Computed values

CuAu2In3 (P3m1) / PBEsol / unit cell volume (6 atoms) 122.4 Å³ / volume per atom 20.40 Å³
Cd2HgS2Te (Imm2) / r²SCAN / unit cell volume (Z = 2) 342.0 Å³
RbPd2Te2 (I4/mmm) / r²SCAN+rVV10 / unit cell volume 264.7 Å³ / number of formula units Z 2
CaPdSeO6 (P312) / HSE06 / unit cell volume 107.9 Å³ / number of formula units Z 1 / volume per atom 11.99 Å³
CsV(PO4)2 (C2/m) / r²SCAN / unit cell volume 370.8 Å³ / number of formula units Z 2
Sr2Co4GaSi3 (P4mm) / r²SCAN / unit cell volume (10 atoms) 168.6 Å³
Hf2ON2 (P1) / r²SCAN / unit cell volume (40 atoms) 508.0 Å³
Ga2SnTe (I-42d) / HSE06 / unit cell volume 482.3 Å³ / number of atoms in the cell 16